Q: What does r²SCAN+U give for rubidium hexachlorouranate(IV) in P2_1/c?
A: The unit cell volume (Z = 2) is 624.4 Å³.